First-principles data

orthorhombic Cd2K2O7Si2 (C2221); PBE0, of the electrons alone, at long wavelengths; birefringence magnitude: 0.037; refraction index: 1.636
monoclinic lithium thorium telluride (Li2ThTe3) (C2/m); r2SCANh, of the electrons alone, at long wavelengths; birefringence magnitude: 0.151; refraction index: 2.639